Calculations on Sr2Rh3CuSn4 [P-4m2] with r²SCAN yield a spectral width of the hyperbolic regime of 0.00 eV and an average imaginary part of the interband relative permittivity (800–2500 nm) of 36.